DFT results

DFT-r2SCAN predicts that Ca2Pd4InSn3 [P-4m2] has a bare conduction-electron plasma energy E<sub>p</sub> of 5.15 eV, a lowest principal unscreened plasma frequency of 4.18 eV, a lowest bulk plasmon energy of 11.72 eV, a −ε′/ε″ (633 nm) of 1.0, a solar absorptance α<sub>s</sub> (opaque) of 31 % and a daylight transmittance of a 10 nm film of 43 %.